## ZrRu5Ga4 [P4/mmm], 99Ru Mössbauer spectroscopy
r²SCAN results
average isomer shift relative to Ru metal: -0.50 mm/s

## Sc4TaRu5 [P4/mmm], 99Ru Mössbauer spectroscopy
r²SCAN results
average isomer shift relative to Ru metal: -0.09 mm/s